First-principles data

* ZnIr<sub>2</sub>Zr (Fm-3m, no. 225): r²SCAN imaginary dielectric function ε<sub>2</sub> (interband only) at 0.5 eV 56, imaginary dielectric function ε<sub>2</sub> (interband only) at 0.75 eV 47, imaginary dielectric function ε<sub>2</sub> (interband only) at 1 eV 45, imaginary dielectric function ε<sub>2</sub> (interband only) at 1.25 eV 41, imaginary dielectric function ε<sub>2</sub> (interband only) at 1.5 eV 41, imaginary dielectric function ε<sub>2</sub> (interband only) at 2 eV 20